Computed values

Fm-3m MgO (100) on R-3m CdCN2 (11-20) was studied in r2SCAN+rVV10 with HSE06 band edges, where its valence band lineup (MgO measured from CdCN2) equals -1.09 eV and its conduction band lineup (MgO measured from CdCN2) equals 2.01 eV.
In experiments on the interface of GaAs with Ga0.5In0.5P, the conduction band offset is 137 meV (Ga0.5In0.5P's edge is the higher, composition x about 0.5, BEEM spectroscopy). In experiments on the interface of In0.5Ga0.5P with GaAs, the valence band offset is 0.24 eV (in size, capacitance profiling). P-4m2 InGaP2(100) [zincblende (110)] on F-43m GaAs(110) was studied in r2SCAN+rVV10 with HSE06 band edges, where its valence band lineup (InGaP2 measured from GaAs) equals -0.406 eV and its conduction band lineup (InGaP2 measured from GaAs) equals 0.0690 eV.
Within r2SCAN+rVV10 with HSE06 band edges, P63/mmc InGaO3(0001) on I4/mmm Bi2O2Se(112) is found to have a valence band lineup (InGaO3 measured from Bi2O2Se) of -1.96 eV.
Within r2SCAN+rVV10 with HSE06 band edges, P4/nmm BiOBr (001) on Pm-3m SrTiO3 (100) is found to have a valence band lineup (BiOBr measured from SrTiO3) of -1.44 eV and a conduction band lineup (BiOBr measured from SrTiO3) of -1.98 eV.
I-42d MgGeAs2 (100) on Amm2 BaTiO3 (100) was studied in r2SCAN+rVV10 with HSE06 band edges, where its valence band lineup (MgGeAs2 measured from BaTiO3) equals 2.76 eV and its conduction band lineup (MgGeAs2 measured from BaTiO3) equals 0.762 eV.
Within r2SCAN+rVV10 with HSE06 band edges, Pnma Sb2Se3 (100) on Pnma MoO3 (100) is found to have a valence band lineup (Sb2Se3 measured from MoO3) of 2.53 eV and a conduction band lineup (Sb2Se3 measured from MoO3) of 0.668 eV.
Within r2SCAN+rVV10 with HSE06 band edges, R-3m KBiS2 (10-14) on P63/mmc WSe2 (0001) is found to have a valence band lineup (KBiS2 measured from WSe2) of -0.101 eV.
Fm-3m TbN (100) on P42/mnm MnF2 (100) was studied in r2SCAN+rVV10 with HSE06 band edges (remark: 4f levels left out), where its valence band lineup (TbN measured from MnF2) equals 2.92 eV and its conduction band lineup (TbN measured from MnF2) equals -1.17 eV.
Within r2SCAN+rVV10 with HSE06 band edges, R-3 Zn2SiO4(21-31) on R-3m SnSb2Te4(0001) is found to have a valence band lineup (Zn2SiO4 measured from SnSb2Te4) of -2.54 eV and a conduction band lineup (Zn2SiO4 measured from SnSb2Te4) of 2.09 eV.
Within r2SCAN+rVV10 with HSE06 band edges, Fm-3m HfO2 (110) on P213 RuGe (110) is found to have a valence band lineup (HfO2 measured from RuGe) of -3.14 eV and a conduction band lineup (HfO2 measured from RuGe) of 1.74 eV.
Within r2SCAN+rVV10 with HSE06 band edges, P4/nmm BiOBr (001) on P63/mmc TlInS2 (0001) is found to have a valence band lineup (BiOBr measured from TlInS2) of -3.14 eV and a conduction band lineup (BiOBr measured from TlInS2) of -1.12 eV.
Within r2SCAN+rVV10 with HSE06 band edges, R-3m BaGeF6(01-12) on C2/m MgV2O6(001) is found to have a valence band lineup (BaGeF6 measured from MgV2O6) of -3.23 eV and a conduction band lineup (BaGeF6 measured from MgV2O6) of 1.34 eV.